First-principles data

formula; symmetry; theory; net magnetic moment [μB/formula unit]
K₂ZnZrSe₃S; Pm; r2SCAN; 0.00
K2EuTa2O7; I4/mmm; r2SCAN; 0.00